DFT results

La9In3C2 (space group P-3m1), neutral N interstitial, 28-atom cell, from the pure elements by r²SCAN+SOC → ΔEf -3.43 eV
hexagonal Al₇C₃N₃ (space group P6₃mc), neutral carbon vacancy (VC), Wyckoff 2a, (x, y, z) = (0, 0, 0.06), C-rich chemical potentials by r²SCAN → ΔEf 0.86 eV